Task: estimate the r2SCAN result for orthorhombic ZnAgMg in Immm.
Answer: E_above_hull 52 meV per atom, cohesive energy (E_coh) 2.14 eV per atom, density of states at the Fermi level 0.28 per eV per atom, bare linear specific-heat coefficient γb 1.95 mJ/(mol K²) and crystal density 6.35 g/cc